Simulation summary

Q: What does r2SCAN+rVV10 with HSE06 band edges give for R-3 NiTiO3(0001) on R-3m GeSb2Te4(0001)?
A: The valence offset (film less substrate) is -1.31 eV and the conduction offset (film less substrate) is 2.63 eV.

Task: estimate the r2SCAN+rVV10 with HSE06 band edges result for an orthorhombic Pb$_3$O$_4$(100)/cubic SrF$_2$(111) junction, lattice match 2.
Answer: valence offset (film less substrate) 3.52 eV and conduction offset (film less substrate) -3.80 eV

Q: What does r2SCAN+rVV10 with HSE06 band edges give for a cubic ZnSe(110)/SiO$_2$(100) (P4$_1$2$_1$2) junction?
A: The valence offset (film less substrate) is 2.32 eV and the conduction offset (film less substrate) is -2.89 eV.

Task: estimate the r2SCAN+rVV10 with HSE06 band edges result for a rock-salt TmN(100)/tetragonal SnO$_2$(100) junction (remark: 4f levels left out).
Answer: valence offset (film less substrate) 3.16 eV and conduction offset (film less substrate) 1.24 eV

Q: What does r2SCAN+rVV10 with HSE06 band edges give for a monoclinic ScNbO$_4$(110)/cubic HfO$_2$(110) junction?
A: The valence offset (film less substrate) is -0.651 eV and the conduction offset (film less substrate) is -0.946 eV.

Q: What does r2SCAN+rVV10 give for a hexagonal InN(10$\bar{1}$0)/cubic Ge(111) junction (remark: this method missed its lab check)?
A: The valence offset (film less substrate) is -0.78 eV and the conduction offset (film less substrate) is -1.08 eV.

Task: estimate the r2SCAN+rVV10 with HSE06 band edges result for a cubic CaO(100)/hexagonal GaN(11$\bar{2}$0) junction (remark: this method missed its lab check).
Answer: valence offset (film less substrate) -0.67 eV and conduction offset (film less substrate) 1.44 eV
Experiment gives the interface of GaN with CaO a valence band offset of 1 eV (GaN's edge is the higher, film, XPS) and a conduction band offset of 2.5 eV (CaO's edge is the higher, film, XPS).

Q: What does r2SCAN+rVV10 with HSE06 band edges give for a monoclinic Ta$_2$O$_5$(111)/trigonal Ho$_2$O$_2$Se(0001) junction (remark: 4f levels left out)?
A: The valence offset (film less substrate) is -2.78 eV and the conduction offset (film less substrate) is -1.06 eV.

Q: What does r2SCAN+rVV10 with HSE06 band edges give for P63/mmc MoSe2(0001) on R-3m CuInO2(11-20)?
A: The valence offset (film less substrate) is -0.13 eV and the conduction offset (film less substrate) is -0.42 eV.

Q: What does r2SCAN+rVV10 with dielectric-dependent hybrid r2SCAN band edges give for a tetragonal ZnGeAs$_2$(100)/tetragonal InGaAs$_2$(001) [zincblende (100)] junction, lattice match 3 (remark: not checked against measurements)?
A: The valence offset (film less substrate) is 0.09 eV and the conduction offset (film less substrate) is 0.47 eV.

Q: What does r2SCAN+rVV10 with HSE06 band edges give for P-3m1 HfSe2(0001) on F-43m GaP(111)B?
A: The valence offset (film less substrate) is -0.852 eV and the conduction offset (film less substrate) is -2.07 eV.

Q: What does r2SCAN+rVV10 with HSE06 band edges give for I41/a SrZnF4(112) on Cmc21 Cs2S3(110)?
A: The valence offset (film less substrate) is -4.68 eV and the conduction offset (film less substrate) is 0.563 eV.

Q: What does r2SCAN+rVV10 with HSE06 band edges give for a monoclinic ScAl$_3$N$_4$(010) [wurtzite (11-20)]/cubic Si(111) junction?
A: The valence offset (film less substrate) is -2.59 eV and the conduction offset (film less substrate) is 1.34 eV.

Q: What does HSE06 give for a tetragonal CuGaTe$_2$(110)/cubic InP(110) junction?
A: The valence offset (film less substrate) is 0.73 eV.

Q: What does r2SCAN+rVV10 with HSE06 band edges give for a hexagonal GaN(10$\bar{1}$0)/trigonal MgCl$_2$(0001) junction?
A: The valence offset (film less substrate) is 2.59 eV and the conduction offset (film less substrate) is -1.22 eV.

Task: estimate the r2SCAN+rVV10 with HSE06 band edges result for an orthorhombic KO(010)/cubic NaBr(100) junction.
Answer: valence offset (film less substrate) 2.83 eV and conduction offset (film less substrate) 1.73 eV